Simulation summary

Crystal & Space group & Theory & Result \\
\hline
C$_{15}$H$_9$NO$_6$ & P2$_1$/m & r2SCAN+rVV10 & mean C Bader volume 10.0 Å³; mean H Bader volume 5.5 Å³; mean O Bader volume 16.1 Å³; mean N Bader volume 7.9 Å³ \\
Ga3O3(PO4) & R3m & r2SCAN & Fröhlich α (electrons) 1.70; electron polaron binding energy E$_p$ 124 meV; electron polaron effective mass 0.49 m₀; average longitudinal optical (LO) phonon energy 71 meV \\
Bi$_2$CsBr$_7$ & P$\bar{1}$ & r2SCAN shifted to the HSE06 gap+SOC & refractive index in the long-wavelength limit 2.22; optical dielectric constant 4.91; RI at 589 nm 2.41; birefringence Δn at long wavelengths 0.035; birefringence (λ = 589 nm) 0.044; Abbe number 6.2 \\
ZnPt$_7$Sr$_2$P$_3$ & I$\bar{4}$m2 & r2SCAN & modulus of rigidity 52.9 GPa; modulus of elasticity 142 GPa; Poisson's ratio ν 0.35; density ρ 12.5 g/cm3; modulus of hydrostatic compression 152 GPa; universal anisotropy factor A$_U$ 0.30 \\